Computed values

compound & theory & remark & result \\
\hline
KTaO₃/KSb₀.₅Ta₀.₅O₃ heterostructure on a (001) YInO₃ substrate & a dielectric-dependent hybrid with spin–orbit coupling & this method failed a lab check: barrier for electrons & CBO (KSb0.5Ta0.5O3 − KTaO3) 0.763 eV \\
AlAs0.25P0.75/In0.75Al0.25P on GaAs(001) & HSE06 with spin–orbit coupling & - & CBO (In₀.₇₅Al₀.₂₅P − AlAs₀.₂₅P₀.₇₅) 0.386 eV; VBO (AlAs₀.₂₅P₀.₇₅ − In₀.₇₅Al₀.₂₅P) -0.254 eV; calculated band gap of AlAs₀.₂₅P₀.₇₅ 1.870 eV; calculated band gap of In₀.₇₅Al₀.₂₅P 2.002 eV \\
InP/Al₀.₃₁₂₅Ga₀.₆₈₇₅As₀.₆₂₅Sb₀.₃₇₅ heterostructure on a (001) InP substrate & HSE06 with spin–orbit coupling & - & CBO (Al₀.₃₁₂₅Ga₀.₆₈₇₅As₀.₆₂₅Sb₀.₃₇₅ − InP) 0.374 eV; VBO (InP − Al₀.₃₁₂₅Ga₀.₆₈₇₅As₀.₆₂₅Sb₀.₃₇₅) -0.677 eV; calculated band gap of InP 1.384 eV; calculated band gap of Al₀.₃₁₂₅Ga₀.₆₈₇₅As₀.₆₂₅Sb₀.₃₇₅ 1.082 eV \\
Ga₀.₉₃₇₅In₀.₀₆₂₅Sb/Ga₀.₅₆₂₅Al₀.₄₃₇₅Sb heterostructure on a (001) AlSb substrate & HSE06 with spin–orbit coupling & - & CBO (Ga0.5625Al0.4375Sb − Ga0.9375In0.0625Sb) 0.448 eV; VBO (Ga0.9375In0.0625Sb − Ga0.5625Al0.4375Sb) 0.211 eV; calculated band gap of Ga0.9375In0.0625Sb 0.420 eV; calculated band gap of Ga0.5625Al0.4375Sb 1.08 eV \\
Ga₀.₅₆₂₅Al₀.₄₃₇₅P/AlP₀.₈₁₂₅As₀.₁₈₇₅ heterostructure on a (001) Al₀.₂₅Ga₀.₇₅P substrate & HSE06 with spin–orbit coupling & - & CBO (AlP0.8125As0.1875 − Ga0.5625Al0.4375P) -0.351 eV; VBO (Ga0.5625Al0.4375P − AlP0.8125As0.1875) 0.165 eV; calculated band gap of Ga0.5625Al0.4375P 2.229 eV; calculated band gap of AlP0.8125As0.1875 2.042 eV \\
β-Ga₂O₃/β-Al₁.₂₅In₀.₂₅Ga₀.₅O₃ heterostructure on a (2̄01) β-Ga₂O₃ substrate & a dielectric-dependent hybrid with spin–orbit coupling & - & CBO (β-Al₁.₂₅In₀.₂₅Ga₀.₅O₃ − β-Ga₂O₃) 0.778 eV; calculated band gap of β-Ga₂O₃ 5.05 eV; calculated band gap of β-Al₁.₂₅In₀.₂₅Ga₀.₅O₃ 5.96 eV \\
In0.4375Ga0.5625As/In0.5625Ga0.4375As0.125P0.875 on InP(001) & HSE06 with spin–orbit coupling & - & CBO (In₀.₅₆₂₅Ga₀.₄₃₇₅As₀.₁₂₅P₀.₈₇₅ − In₀.₄₃₇₅Ga₀.₅₆₂₅As) 0.414 eV; VBO (In₀.₄₃₇₅Ga₀.₅₆₂₅As − In₀.₅₆₂₅Ga₀.₄₃₇₅As₀.₁₂₅P₀.₈₇₅) 0.228 eV; calculated band gap of In₀.₄₃₇₅Ga₀.₅₆₂₅As 0.627 eV; calculated band gap of In₀.₅₆₂₅Ga₀.₄₃₇₅As₀.₁₂₅P₀.₈₇₅ 1.270 eV \\
GaAs0.8125Sb0.1875/In0.375Ga0.625P on GaAs(001) & HSE06 with spin–orbit coupling & - & CBO (In₀.₃₇₅Ga₀.₆₂₅P − GaAs₀.₈₁₂₅Sb₀.₁₈₇₅) 0.234 eV; VBO (GaAs₀.₈₁₂₅Sb₀.₁₈₇₅ − In₀.₃₇₅Ga₀.₆₂₅P) 0.728 eV; calculated band gap of GaAs₀.₈₁₂₅Sb₀.₁₈₇₅ 0.989 eV; calculated band gap of In₀.₃₇₅Ga₀.₆₂₅P 1.95 eV \\
GaSb/In₀.₅Al₀.₀₆₂₅Ga₀.₄₃₇₅Sb heterostructure on a (001) GaSb substrate & HSE06 with spin–orbit coupling & - & CBO (In₀.₅Al₀.₀₆₂₅Ga₀.₄₃₇₅Sb − GaSb) -0.065 eV; VBO (GaSb − In₀.₅Al₀.₀₆₂₅Ga₀.₄₃₇₅Sb) -0.128 eV; calculated band gap of GaSb 0.589 eV; calculated band gap of In₀.₅Al₀.₀₆₂₅Ga₀.₄₃₇₅Sb 0.396 eV \\
In0.125Al0.875N/Al0.875Ga0.125N on In0.125Al0.875N(10−10) & HSE06 with spin–orbit coupling & - & CBO (Al₀.₈₇₅Ga₀.₁₂₅N − In₀.₁₂₅Al₀.₈₇₅N) 0.502 eV; calculated band gap of In₀.₁₂₅Al₀.₈₇₅N 4.41 eV; calculated band gap of Al₀.₈₇₅Ga₀.₁₂₅N 5.10 eV \\
Sn₀.₀₃₁₂₅Si₀.₉₆₈₇₅/Ge₀.₂₁₈₇₅Si₀.₇₈₁₂₅ heterostructure on a (001) Si₀.₇₅Ge₀.₂₅ substrate & HSE06 with spin–orbit coupling & - & CBO (Ge0.21875Si0.78125 − Sn0.03125Si0.96875) 0.111 eV; VBO (Sn0.03125Si0.96875 − Ge0.21875Si0.78125) -0.070 eV; calculated band gap of Sn0.03125Si0.96875 0.982 eV; calculated band gap of Ge0.21875Si0.78125 1.023 eV \\
β-Ga1.75Al0.25O3/β-In0.25Al0.75GaO3 heterostructure on a (2̄01) β-Ga1.75Al0.25O3 substrate & a dielectric-dependent hybrid with spin–orbit coupling & - & CBO (β-In0.25Al0.75GaO3 − β-Ga1.75Al0.25O3) 0.337 eV; calculated band gap of β-Ga1.75Al0.25O3 5.31 eV; calculated band gap of β-In0.25Al0.75GaO3 5.57 eV \\
Hg0.25Zn0.75Se0.625Te0.375/Hg0.125Zn0.875S0.4375Te0.5625 on InP(110) & HSE06 with spin–orbit coupling & - & CBO (Hg₀.₁₂₅Zn₀.₈₇₅S₀.₄₃₇₅Te₀.₅₆₂₅ − Hg₀.₂₅Zn₀.₇₅Se₀.₆₂₅Te₀.₃₇₅) 0.352 eV; VBO (Hg₀.₂₅Zn₀.₇₅Se₀.₆₂₅Te₀.₃₇₅ − Hg₀.₁₂₅Zn₀.₈₇₅S₀.₄₃₇₅Te₀.₅₆₂₅) 0.079 eV; calculated band gap of Hg₀.₂₅Zn₀.₇₅Se₀.₆₂₅Te₀.₃₇₅ 1.151 eV; calculated band gap of Hg₀.₁₂₅Zn₀.₈₇₅S₀.₄₃₇₅Te₀.₅₆₂₅ 1.582 eV \\
CdTe₀.₀₆₂₅Se₀.₉₃₇₅/Hg₀.₃₁₂₅Zn₀.₆₈₇₅Se₀.₁₈₇₅Te₀.₈₁₂₅ heterostructure on a (001) GaSb substrate & HSE06 with spin–orbit coupling & - & CBO (Hg0.3125Zn0.6875Se0.1875Te0.8125 − CdTe0.0625Se0.9375) 0.437 eV; VBO (CdTe0.0625Se0.9375 − Hg0.3125Zn0.6875Se0.1875Te0.8125) -0.721 eV; calculated band gap of CdTe0.0625Se0.9375 1.297 eV; calculated band gap of Hg₀.₃₁₂₅Zn₀.₆₈₇₅Se₀.₁₈₇₅Te₀.₈₁₂₅ 1.013 eV \\
AlAs/In₀.₁₂₅Ga₀.₈₇₅P₀.₈₇₅Sb₀.₁₂₅ heterostructure on a (001) GaAs substrate & HSE06 with spin–orbit coupling & - & CBO (In₀.₁₂₅Ga₀.₈₇₅P₀.₈₇₅Sb₀.₁₂₅ − AlAs) 0.153 eV; VBO (AlAs − In₀.₁₂₅Ga₀.₈₇₅P₀.₈₇₅Sb₀.₁₂₅) -0.459 eV; calculated band gap of AlAs 1.971 eV; calculated band gap of In₀.₁₂₅Ga₀.₈₇₅P₀.₈₇₅Sb₀.₁₂₅ 1.665 eV \\
YLu0.75Ga0.25O3/LaLu0.25Al0.75O3 heterostructure on a (001) YLu0.75Ga0.25O3 substrate & a dielectric-dependent hybrid with spin–orbit coupling & this method failed a lab check: barrier for electrons & CBO (LaLu0.25Al0.75O3 − YLu0.75Ga0.25O3) 0.025 eV \\
Al0.6875Ga0.3125As/AlAs0.8125P0.1875 on GaAs(001) & HSE06 with spin–orbit coupling & - & CBO (AlAs₀.₈₁₂₅P₀.₁₈₇₅ − Al₀.₆₈₇₅Ga₀.₃₁₂₅As) -0.254 eV; VBO (Al₀.₆₈₇₅Ga₀.₃₁₂₅As − AlAs₀.₈₁₂₅P₀.₁₈₇₅) 0.259 eV; calculated band gap of Al₀.₆₈₇₅Ga₀.₃₁₂₅As 1.954 eV; calculated band gap of AlAs₀.₈₁₂₅P₀.₁₈₇₅ 1.959 eV \\
GaSb0.0625As0.9375/Al0.9375In0.0625As heterostructure on a (001) GaSb0.0625As0.9375 substrate & HSE06 with spin–orbit coupling & - & CBO (Al0.9375In0.0625As − GaSb0.0625As0.9375) 0.247 eV; VBO (GaSb0.0625As0.9375 − Al0.9375In0.0625As) 0.614 eV; calculated band gap of GaSb0.0625As0.9375 1.107 eV; calculated band gap of Al0.9375In0.0625As 1.968 eV \\
LaY₀.₂₅Al₀.₇₅O₃/PbTiO₃ heterostructure on a (001) SrTiO₃ substrate & a dielectric-dependent hybrid with spin–orbit coupling & this method failed a lab check: barrier for electrons & CBO (PbTiO3 − LaY0.25Al0.75O3) -2.878 eV \\
Mg₀.₂₅Cd₀.₇₅Se/Zn₀.₃₇₅Mg₀.₆₂₅Se₀.₃₇₅Te₀.₆₂₅ heterostructure on a (110) ZnTe substrate & HSE06 with spin–orbit coupling & - & CBO (Zn0.375Mg0.625Se0.375Te0.625 − Mg0.25Cd0.75Se) 0.953 eV; VBO (Mg0.25Cd0.75Se − Zn0.375Mg0.625Se0.375Te0.625) -0.411 eV; calculated band gap of Mg0.25Cd0.75Se 1.836 eV; calculated band gap of Zn₀.₃₇₅Mg₀.₆₂₅Se₀.₃₇₅Te₀.₆₂₅ 2.378 eV \\
PbTiO₃/Sr₀.₅Pb₀.₅Hf₀.₂₅Ti₀.₇₅O₃ heterostructure on a (001) SrTiO₃ substrate & a dielectric-dependent hybrid with spin–orbit coupling & this method failed a lab check: barrier for electrons & CBO (Sr₀.₅Pb₀.₅Hf₀.₂₅Ti₀.₇₅O₃ − PbTiO₃) 0.094 eV \\
GaP₀.₀₆₂₅As₀.₉₃₇₅/Al₀.₇₅Ga₀.₂₅As₀.₈₇₅P₀.₁₂₅ heterostructure on a (001) GaAs substrate & HSE06 with spin–orbit coupling & - & CBO (Al0.75Ga0.25As0.875P0.125 − GaP0.0625As0.9375) 0.135 eV; VBO (GaP0.0625As0.9375 − Al0.75Ga0.25As0.875P0.125) 0.465 eV; calculated band gap of GaP0.0625As0.9375 1.354 eV; calculated band gap of Al₀.₇₅Ga₀.₂₅As₀.₈₇₅P₀.₁₂₅ 1.954 eV \\
Mg₀.₃₇₅Cd₀.₀₆₂₅Zn₀.₅₆₂₅O/ZnO heterostructure on a (0001) ZnO substrate & HSE06 with spin–orbit coupling & - & CBO (ZnO − Mg₀.₃₇₅Cd₀.₀₆₂₅Zn₀.₅₆₂₅O) -0.306 eV; calculated band gap of Mg₀.₃₇₅Cd₀.₀₆₂₅Zn₀.₅₆₂₅O 3.101 eV; calculated band gap of ZnO 2.472 eV \\
β-AlGa0.75In0.25O3/β-AlGaO3 heterostructure on a (010) β-AlGa0.75In0.25O3 substrate & a dielectric-dependent hybrid with spin–orbit coupling & - & CBO (β-AlGaO3 − β-AlGa0.75In0.25O3) 0.480 eV; calculated band gap of β-AlGa0.75In0.25O3 5.796 eV; calculated band gap of β-AlGaO₃ 6.210 eV \\
In₀.₁₈₇₅Al₀.₆₈₇₅Ga₀.₁₂₅P/AlP₀.₆₈₇₅As₀.₃₁₂₅ heterostructure on a (001) Al₀.₉₃₇₅Ga₀.₀₆₂₅P substrate & HSE06 with spin–orbit coupling & - & CBO (AlP0.6875As0.3125 − In0.1875Al0.6875Ga0.125P) -0.130 eV; VBO (In0.1875Al0.6875Ga0.125P − AlP0.6875As0.3125) -0.00684 eV; calculated band gap of In₀.₁₈₇₅Al₀.₆₈₇₅Ga₀.₁₂₅P 2.13 eV; calculated band gap of AlP0.6875As0.3125 1.99 eV \\
InAs/In0.25Al0.75As0.4375Sb0.5625 on InP(001) & HSE06 with spin–orbit coupling & - & CBO (In₀.₂₅Al₀.₇₅As₀.₄₃₇₅Sb₀.₅₆₂₅ − InAs) 1.14 eV; VBO (InAs − In₀.₂₅Al₀.₇₅As₀.₄₃₇₅Sb₀.₅₆₂₅) -0.105 eV; calculated band gap of InAs 0.319 eV; calculated band gap of In₀.₂₅Al₀.₇₅As₀.₄₃₇₅Sb₀.₅₆₂₅ 1.35 eV \\
GaAs/In₀.₄₃₇₅Ga₀.₅₆₂₅As₀.₂₅P₀.₇₅ heterostructure on a (001) GaAs substrate & HSE06 with spin–orbit coupling & - & CBO (In₀.₄₃₇₅Ga₀.₅₆₂₅As₀.₂₅P₀.₇₅ − GaAs) 0.054 eV; VBO (GaAs − In₀.₄₃₇₅Ga₀.₅₆₂₅As₀.₂₅P₀.₇₅) 0.290 eV; calculated band gap of GaAs 1.304 eV; calculated band gap of In₀.₄₃₇₅Ga₀.₅₆₂₅As₀.₂₅P₀.₇₅ 1.648 eV \\
Pb₀.₅Sr₀.₅SnO₃/KTaO₃ heterostructure on a (001) KTaO₃ substrate & a dielectric-dependent hybrid with spin–orbit coupling & this method failed a lab check: barrier for electrons & CBO (KTaO3 − Pb0.5Sr0.5SnO3) -0.337 eV \\
Ge0.1875Si0.8125/Sn0.09375Si0.90625 heterostructure on a (110) Ge0.1875Si0.8125 substrate & HSE06 with spin–orbit coupling & - & CBO (Sn0.09375Si0.90625 − Ge0.1875Si0.8125) -0.151 eV; VBO (Ge0.1875Si0.8125 − Sn0.09375Si0.90625) -0.212 eV; calculated band gap of Ge0.1875Si0.8125 1.05 eV \\
BiLu₀.₇₅Sc₀.₂₅O₃/Ba₀.₅Sr₀.₅Zr₀.₅Ti₀.₅O₃ heterostructure on a (001) Ba₀.₅Sr₀.₅Zr₀.₅Ti₀.₅O₃ substrate & a dielectric-dependent hybrid with spin–orbit coupling & this method failed a lab check: barrier for electrons & CBO (Ba0.5Sr0.5Zr0.5Ti0.5O3 − BiLu0.75Sc0.25O3) -0.424 eV \\
In₀.₂₅Ga₀.₇₅As₀.₇₅Sb₀.₂₅/Al₀.₆₂₅Ga₀.₃₇₅As₀.₄₃₇₅Sb₀.₅₆₂₅ heterostructure on a (001) InP substrate & HSE06 with spin–orbit coupling & - & CBO (Al₀.₆₂₅Ga₀.₃₇₅As₀.₄₃₇₅Sb₀.₅₆₂₅ − In₀.₂₅Ga₀.₇₅As₀.₇₅Sb₀.₂₅) 0.844 eV; VBO (In₀.₂₅Ga₀.₇₅As₀.₇₅Sb₀.₂₅ − Al₀.₆₂₅Ga₀.₃₇₅As₀.₄₃₇₅Sb₀.₅₆₂₅) 0.109 eV; calculated band gap of In₀.₂₅Ga₀.₇₅As₀.₇₅Sb₀.₂₅ 0.534 eV; calculated band gap of Al₀.₆₂₅Ga₀.₃₇₅As₀.₄₃₇₅Sb₀.₅₆₂₅ 1.49 eV \\
Al0.1875Ga0.8125N/In0.0625Ga0.9375N on GaN(0001) & HSE06 with spin–orbit coupling & - & CBO (In₀.₀₆₂₅Ga₀.₉₃₇₅N − Al₀.₁₈₇₅Ga₀.₈₁₂₅N) -0.386 eV; calculated band gap of Al₀.₁₈₇₅Ga₀.₈₁₂₅N 3.572 eV; calculated band gap of In₀.₀₆₂₅Ga₀.₉₃₇₅N 2.962 eV \\